Computed values

## crystalline Hf3TiC4 in contact with Al2O3, with 7 O/nm² at the interface
r2SCAN with HSE06 band edges results
remark: a learned potential made the glass; doubtful
hole barrier: 3.952 eV

## BiOCl monolayer in contact with HfSiS
r2SCAN+rVV10 with HSE06 band edges results
remark: this method failed a lab check: a barrier's change between two contacts, against spectra
hole barrier: 3.444 eV